Calculated properties

[vdW-DF] Sr2AgO2I [R-3m, no. 166]: energy of formation = -2.22 eV per atom